Computed values

1. Hg2TlCs2F7 (I4/mmm): DFT (r2SCAN) calculated direct gap Eg,dir with spin-orbit coupling included 3.39 eV